{"formula": "Fd-3m Mg2GeO4(110) on F-43m InP(110)", "xc": "r2SCAN+rVV10", "work of separation (WoS) [J/m2]": 1.65, "d_min (film–substrate) [Å]": 2.14, "interfacial dipole [eV]": 0.512}
{"formula": "cubic ZnSe(100) on orthorhombic BaZnOS(010)", "xc": "r2SCAN+rVV10", "work of separation (WoS) [J/m2]": 0.548, "d_min (film–substrate) [Å]": 2.36, "interfacial dipole [eV]": 0.810}
{"formula": "R-3 MgPSe3(0001) on P63/mmc Sc2O2S(0001)", "xc": "r2SCAN+rVV10", "work of separation (WoS) [J/m2]": 0.40, "d_min (film–substrate) [Å]": 3.31, "interfacial dipole [eV]": -0.68}
{"formula": "bct In(001) on wurtzite-kesterite Ag2ZnSiS4(010)", "xc": "r2SCAN+rVV10", "remark": "this method failed a lab check: work of separation", "work of separation (WoS) [J/m2]": 0.54}